Calculated properties

Cd3SeS2 in Fdd2, sulfur interstitial
functional: r2SCAN+rVV10 with HSE06 band edges
zero-phonon line for electron capture in charge state +1: 1.47 eV
d_FC (electron capture, initial charge state +1): 0.37 eV
⟨ħω⟩ (e⁻ capture, initial q = +1): 35 meV
HR factor S, lower limit (e⁻ capture, charge state +1): 10.5
classical electron capture barrier ΔE_b (initial charge +1): 0.81 eV
peak emission energy E_em for electron capture at charge +1 (if radiative): 1.10 eV